First-principles data

| Crystal | Space group | Functional | Result |
|---|---|---|---|
| Au3NbSe3Te | R3m | HISS | volume of the unit cell (hexagonal axes, 24 atoms) 691.0 Å³; volume per atom 28.79 Å³ |
| AgMg₂GaSe₄ | I4̄2m, #121 | DFT-LDA | volume of the unit cell 389.9 Å³; number of formula units Z 2 |
| MoB₃ | R3̄m, #166 | DFT-LDA | volume of the unit cell (hexagonal axes, Z = 6) 212.2 Å³ |
| TiRuO₄ | P2₁/c, #14 | r²SCAN+U | volume of the unit cell 127.2 Å³; number of formula units Z 2; volume per atom 10.60 Å³ |